First-principles data

Task: estimate the DFT (PBE) result for rutile hafnium oxide.
Answer: unit cell volume (6 atoms) 76.14 Å³

Q: What does MS1 give for cubic Sn₃Ge₅ (P4̄3m)?
A: The volume of the unit cell is 218.4 Å³ and the number of formula units Z is 1.

Q: What does DFT (PBE) give for Cs2O (Pa-3)?
A: The cell volume is 394.2 Å³, the number of formula units Z is 4 and the volume per atom is 32.85 Å³.

Task: estimate the PET-OMAD-S (machine-learned potential) result for YAsTe (Pnma).
Answer: unit cell volume (12 atoms) 291.2 Å³

Q: What does DFT (PBEsol) give for tetragonal MgTiCo₆C₂ (P4/mmm)?
A: The conventional cell volume is 102.6 Å³, the number of formula units Z is 1 and the volume per atom is 10.26 Å³.

Q: What does r²SCAN+rVV10 give for tetragonal AgCuCdSiTe₄ (I4̄)?
A: The conventional cell volume is 466.8 Å³ and the number of atoms in the cell is 16.

Q: What does DFT (PBEsol) give for CdPbF6 (R-3) (remark: doubtful: two programs disagree under PBEsol)?
A: The cell volume V (hexagonal axes, Z = 3) is 391.4 Å³.

Task: estimate the DFT (PBE) result for monoclinic Hf₄AuCuAl₆ (C2/m).
Answer: cell volume V (24 atoms) 409.8 Å³